Compound, Symmetry, Method, Result
La3Pd2Al9, "Immm, No. 71", DFT-r2SCAN, n(La 5d) per atom summed over filled states 2.4; occupied La 5d band centre relative to EF -2.24 eV; n(La 4f) per atom summed over filled states 0.1; occupied La 4f band centre relative to EF -1.71 eV; n(Pd 4d) per atom summed over filled states 9.3; occupied Pd 4d band centre relative to EF -3.69 eV
EuCoSiN, P4/nmm, DFT-r2SCAN, n(Si 3p) per atom summed over filled states 2.4; occupied Si 3p band centre relative to EF -3.86 eV; n(N 2p) per atom summed over filled states 4.1; occupied N 2p band centre relative to EF -3.38 eV
Sc5Ir6In, Immm, DFT-r2SCAN, n(Sc 3d) per atom summed over filled states 1.9; occupied Sc 3d band centre relative to EF -3.07 eV; n(Ir 5d) per atom summed over filled states 8.1; occupied Ir 5d band centre relative to EF -3.11 eV; n(In 5s) per atom summed over filled states 1.1; occupied In 5s band centre relative to EF -7.19 eV
RbK2HgF6, P21/c, DFT-r2SCAN, n(Rb 4p) per atom summed over filled states 6.0; occupied Rb 4p band center relative to the valence band maximum -8.06 eV; n(K 3p) per atom summed over filled states 6.0; occupied K 3p band center relative to the valence band maximum -10.66 eV; n(Hg 5d) per atom summed over filled states 9.5; occupied Hg 5d band center relative to the valence band maximum -5.09 eV
Ag5Al6, "C2/m, No. 12", DFT-r2SCAN, n(Ag 4d) per atom summed over filled states 9.8; occupied Ag 4d band centre relative to EF -5.56 eV; n(Al 3p) per atom summed over filled states 2.3; occupied Al 3p band centre relative to EF -4.21 eV
Fe2RhBr8, Cm, r²SCAN+U+rVV10, n(Fe 3d) per atom summed over filled states 6.1; occupied Fe 3d band center relative to the valence band maximum -4.84 eV; n(Rh 4d) per atom summed over filled states 7.8; occupied Rh 4d band center relative to the valence band maximum -2.23 eV; n(Br 4p) per atom summed over filled states 5.4; occupied Br 4p band center relative to the valence band maximum -2.40 eV
Tl2TiO3, "Pnma, No. 62", DFT-r2SCAN, n(Tl 6s) per atom summed over filled states 1.7; occupied Tl 6s band center relative to the valence band maximum -3.41 eV; n(Tl 6p) per atom summed over filled states 0.7; occupied Tl 6p band center relative to the valence band maximum -2.71 eV; n(Ti 3d) per atom summed over filled states 2.0; occupied Ti 3d band center relative to the valence band maximum -3.28 eV
Nb3BAs, "Cmcm, No. 63", DFT-r2SCAN, n(Nb 4d) per atom summed over filled states 4.2; occupied Nb 4d band centre relative to EF -2.93 eV; n(B 2p) per atom summed over filled states 2.4; occupied B 2p band centre relative to EF -3.30 eV; n(As 4s) per atom summed over filled states 1.4; occupied As 4s band centre relative to EF -12.66 eV